HfNbTi2O8 in Cmm2; PET-OMat-S (machine-learned potential); cell volume V: 279.0 Å³; number of formula units Z: 2
AuHg in P-3m1; r2SCAN; cell volume V: 82.76 Å³; number of atoms in the cell: 4